DFT results

GdSnN in P4/nmm, at 0.5 GPa by HSEsol -> lowest optical-branch frequency at the BZ center (negative for an imaginary mode) 24.73 cm-1